DFT results

| crystal | space group | case | method | remark | result |
|---|---|---|---|---|---|
| LaTeI | #59 | - | r2SCAN+rVV10 | - | calculated spin-orbit-corrected direct band-gap energy 2.03 eV |
| Be2CdZnTe4 | #156 | - | PBEsol+U | - | wavenumber of the lowest-lying optical phonon at the Brillouin zone centre (negative if imaginary) 27.70 1/cm; orientationally averaged electronic relative permittivity ε_r,∞ 8.059; polarization-averaged long-wavelength refractive index 2.839 |
| YScRuPt | #99 | - | r2SCAN | metallic, and in good metals electrons carry most of the heat | ratio of bulk modulus to shear modulus 2.29; longitudinal wave velocity 4.73 km s⁻¹; speed of sound (transverse waves) 2.49 km s⁻¹; Debye velocity 2.78 km s⁻¹; T_Debye 313 K; minimum phonon thermal conductivity 0.77 W/m-K |
| Sr3Pt2Zn | #62 | neutral vacancy on the Pt sublattice | r2SCAN | - | change in total cell magnetization due to one vacancy 0.00 Bohr magnetons |
| MnInAlS4 | I-4 | - | r2SCAN | - | rms thermal displacement of Mn atoms parallel to c at 298 K 0.124 Å; root-mean-square displacement of manganese perpendicular to the c axis at 298 K 0.110 Å; rms thermal displacement of In atoms parallel to c at 298 K 0.099 Å; root-mean-square displacement of indium perpendicular to the c axis at 298 K 0.114 Å; rms thermal displacement of Al atoms parallel to c at 298 K 0.101 Å; root-mean-square displacement of aluminum perpendicular to the c axis at 298 K 0.099 Å |
| Ti3Nb2Fe3Ru2Sb5 | Imm2 | - | PBEsol | - | G 57 GPa; elastic modulus 152 GPa |
| RbCeZn2Cl8 | #148 | - | r2SCAN+U | - | cell volume per atom 28.5 Å^3/atom |
| RbLiTiSe3 | #15 | - | r2SCAN+rVV10 | - | Li quadrupolar coupling magnitude 0.042 MHz; frequency of the uppermost Li NQR line 0.024 MHz; EFG tensor eigenvalue V_zz for Ti 0.97 ×10²¹ V/m²; η of the EFG at Ti 0.50; Ti quadrupolar coupling magnitude 5.80 MHz; frequency of the uppermost Ti NQR line 1.21 MHz |
| Ti6IrCo | #139 | - | MACE-MPA-0 (machine-learned potential) | - | enthalpy of formation -0.36 eV/atom |
| CsNaMg2Sb2 | #164 | - | PBEsol | - | wavenumber of the lowest-lying optical phonon at the Brillouin zone centre (negative if imaginary) 47.94 1/cm |
| CrNbN | P4/nmm | (001) surface, ending in N over Nb | r2SCAN | - | magnetization integrated within the sphere around each topmost Cr atom 1.24 Bohr magnetons |
| monoclinic Ga2O3 | - | pair made of a Zn atom occupying a Ga lattice site and a F atom occupying an O lattice site | r2SCAN | - | binding energy for F_O (q = +1) + Zn_Ga (q = 0) → (F_O-Zn_Ga) (q = +1) (energy cost of separating the pair) 0.45 eV; binding energy for F_O (q = +1) + Zn_Ga (q = -1) → (F_O-Zn_Ga) (q = 0) (energy cost of separating the pair) 0.89 eV |
| PdAuSn4 | #123 | - | r2SCAN | - | average DOS within approximately ±0.2 eV of the Fermi level 0.354 states/eV per atom; direction-averaged ω_p 6.877 eV; intraband plasma frequency ω_p (E ∥ ab) 6.815 eV; Drude ħω_p (c-axis component) 6.999 eV; bulk resistivity × MFP, directional mean 11.15 10⁻¹⁶ Ω m²; in-plane ρλ product 11.31 10⁻¹⁶ Ω m² |
| WTaPd4 | #123 | - | SCAN | - | average DOS within approximately ±0.2 eV of the Fermi level 0.702 states/eV per atom |
| SrGa2(P2O7)2 | #2 | holes in the valence band | r2SCAN+SOC | - | Seebeck coefficient (1e+18 cm⁻³ doping, 900 K) 814 uV/K; Seebeck coefficient (1e+19 cm⁻³ doping, 900 K) 616 uV/K; Seebeck coefficient (1e+20 cm⁻³ doping, 900 K) 418 uV/K; Seebeck coefficient (1e+21 cm⁻³ doping, 900 K) 221 uV/K |
| BaSr2 | #63 | - | r2SCAN | - | calculated band gap 0.00 eV |
| Ba6RhO | #162 | - | r2SCAN+rVV10 | - | E_coh per atom 3.48 eV/atom; ρ 4.23 g cm⁻³ |
| PuBr3·6H2O | #13 | - | r2SCAN+rVV10 | - | O–H nearest-neighbor distance 0.97 Å; H–Br nearest-neighbor distance 2.24 Å; Pu–O nearest-neighbor distance 2.43 Å |
| LiTlBaMgCrO4(AsO4)(PO4) | #147 | - | r2SCAN | - | net magnetic moment μ 0.00 μB per atom |
| rock salt-structured SrO(001)/K(110) interface | - | - | r2SCAN+rVV10 | - | interface distance d_int 3.38 Å |
| delafossite AgRhO2 | #166 | electrons as charge carriers | HSE06+SOC | - | Seebeck coefficient (1e+18 cm⁻³ doping, 600 K) -658 uV/K; Seebeck coefficient (1e+19 cm⁻³ doping, 600 K) -460 uV/K; Seebeck coefficient (1e+20 cm⁻³ doping, 600 K) -266 uV/K; Seebeck coefficient (1e+21 cm⁻³ doping, 600 K) -101 uV/K |
| Y3Ru2Sn | #123 | - | r2SCAN | - | number of 5p electrons per tin atom in filled states 2.8; occupied Sn 5p band centre relative to E_F -2.61 eV |
| monoclinic ZrO2 | P21/c | Nb on Zr's site next to interstitial F | HSE06 | Nb_Zr–F_i can rearrange into a lower defect | (+/0) defect level above the top of the valence band 1.00 eV; (+/0) defect level below the bottom of the conduction band 4.21 eV; (0/-) defect level above the top of the valence band 3.96 eV; (0/-) defect level below the bottom of the conduction band 1.24 eV; (-/2-) defect level above the top of the valence band 4.54 eV; (-/2-) defect level below the bottom of the conduction band 0.66 eV |
| Ba2Cu2HfSe5 | #12 | (31-1) face, Cu termination above Ba, from the bulk band edges | HSE06 | - | VBM depth below vacuum 4.18 eV |